{"formula": "tetragonal Li8 Sn1", "sg": "I4/mmm", "xc": "PBEsol", "volume of the unit cell (18 atoms) [Å³]": 339.0}
{"formula": "LiGaSnSe4", "sg": "I-4", "xc": "r2SCAN+rVV10", "conventional cell volume (Z = 2) [Å³]": 365.0}
{"formula": "orthorhombic As2 Bi2 Sc5", "sg": "Cmce", "xc": "r2SCAN", "volume of the unit cell [Å³]": 820.4, "number of atoms in the cell": 36}
{"formula": "orthorhombic Ca3 In1 Ni5", "sg": "Imma", "xc": "r2SCAN", "cell volume V [Å³]": 599.4, "number of formula units Z": 4}
{"formula": "trigonal F6 Li2 Ti1", "sg": "P-31m", "xc": "vdW-DF2", "volume of the conventional unit cell [Å³]": 95.49, "number of formula units Z": 1}
{"formula": "rhombohedral Ba1 F6 Ti1", "sg": "R-3m", "xc": "PBEsol", "unit cell volume (hexagonal axes) [Å³]": 339.0, "number of atoms in the cell": 24, "volume per atom [Å³]": 14.13}
{"formula": "rhombohedral Li2 Nb1 O6 Ta1", "sg": "R3", "xc": "PBEsol", "volume of the conventional unit cell (hexagonal axes) [Å³]": 315.4, "number of formula units Z": 3}
{"formula": "trigonal Br6 Ca1 Sb1 Tl1", "sg": "P312", "xc": "HSE06", "unit-cell volume (9 atoms) [Å³]": 346.8, "volume per atom [Å³]": 38.53}
{"formula": "tetragonal Ni7 Pd1 Si4", "sg": "I-42m", "xc": "mBEEF", "cell volume V (24 atoms) [Å³]": 297.0}
{"formula": "tetragonal Bi1 Sc8 Sn3", "sg": "I4mm", "xc": "MACE-MPA-0 (machine-learned potential)", "cell volume V (Z = 2) [Å³]": 580.3}
{"formula": "orthorhombic Ir3 Mn2 Rh1 Ta2", "sg": "Fmmm", "xc": "HSE12", "cell volume (32 atoms) [Å³]": 480.9, "volume per atom [Å³]": 15.03}
{"formula": "tetragonal Hg2 Se4 Si1", "sg": "I-4", "xc": "r2SCAN+rVV10", "unit cell volume [Å³]": 361.5, "number of formula units Z": 2}
{"formula": "rhombohedral Na1 Ni1 O4 V1", "sg": "R-3", "xc": "r2SCAN+U", "volume of the conventional unit cell (hexagonal axes) [Å³]": 566.6, "number of formula units Z": 6, "volume per atom [Å³]": 13.49}
{"formula": "TaNbN2", "sg": "P-6m2", "xc": "r2SCAN", "volume of the unit cell [Å³]": 43.27, "number of formula units Z": 1}
{"formula": "orthorhombic P1 Rh1 Se1", "sg": "Pca21", "xc": "r2SCAN", "unit cell volume [Å³]": 198.4, "number of atoms in the cell": 12}
{"formula": "monoclinic Al4 Ni3 O9", "sg": "C2/m", "xc": "r2SCAN", "cell volume V (Z = 4) [Å³]": 604.8}